r²SCAN gives La2Fe2B2C (C2/m) a shear modulus of 45.3 GPa, a Young's modulus of 117 GPa, a Poisson ratio of 0.29, a density of 6.52 g/cm³, a hydrostatic bulk modulus of 92.5 GPa and a universal anisotropy index of 1.5.

r²SCAN predicts that BiZn2O2(PO4) (Pnma) has a shear modulus of 42.4 GPa, a Young's modulus of 113 GPa, a Poisson ratio of 0.33, a density of 6.31 g/cm³, a hydrostatic bulk modulus of 108 GPa and a universal anisotropy index of 1.4.

r²SCAN predicts that ordered Mg0.5Zn0.5Ru (P4mm) has a shear modulus of 80.6 GPa, a Young's modulus of 201 GPa, a Poisson ratio of 0.25, a density of 8.36 g/cm³, a hydrostatic bulk modulus of 127 GPa and a universal anisotropy index of 3.3.

r²SCAN gives BaPd3Sn2 (P6mm) a shear modulus of 26.8 GPa, a Young's modulus of 72.9 GPa, a Poisson ratio of 0.36, a density of 8.51 g/cm³, a hydrostatic bulk modulus of 82.3 GPa and a universal anisotropy index of 0.34.

r²SCAN gives ScZr2Ru2 (Cmcm) a shear modulus of 72.9 GPa, a Young's modulus of 187 GPa, a Poisson ratio of 0.28, a density of 7.82 g/cm³, a hydrostatic bulk modulus of 141 GPa and a universal anisotropy index of 0.25.

r²SCAN gives Y10NiCd3 (P6_3/mmc) a shear modulus of 28.2 GPa, a Young's modulus of 71.9 GPa, a Poisson ratio of 0.27, a density of 5.39 g/cm³, a hydrostatic bulk modulus of 52.6 GPa and a universal anisotropy index of 0.03.

r²SCAN gives Ca2MnNi3As4 (P-4m2) a shear modulus of 42.8 GPa, a Young's modulus of 112 GPa, a Poisson ratio of 0.31, a density of 6.02 g/cm³, a hydrostatic bulk modulus of 96.2 GPa and a universal anisotropy index of 0.15.

r²SCAN predicts that rutile ruthenium dioxide has a shear modulus of 109 GPa and a Young's modulus of 288 GPa.